We ran r2SCAN+U shifted to the HSE06 gap on scheelite-type YCrO₄ and found that its RI at 589 nm (polarization ⊥ c) is 2.35 and its c-axis refractive index at 589 nm is 2.22. We ran r2SCAN+rVV10 shifted to the HSE06 gap on Rb₂TaCl₄F₂ in C2/m and found that its n(589 nm) at 6° from the a axis is 1.64, its index of refraction for b-polarized light (589 nm) is 1.76 and its 589 nm index of refraction with vibration direction nearly normal to (001) is 1.76.